Formula, Space group, Case, Method, Direction-averaged κ_L for 20 nm grains at 300 K from the phonon BTE with an MLIP [W/mK]
TaIrGe, F-43m, "temperature: 300, grain: 20", "Boltzmann equation in PET-MAD, on a structure that the potential relaxed and DFT didn't", 7.05